formula; space group; theory; unit-cell volume (16 atoms) [Å³]; volume per atom [Å³]
Li2CdGe; Fm-3m; PET-MAD-S 1.6 (machine-learned potential); 261.0; 16.31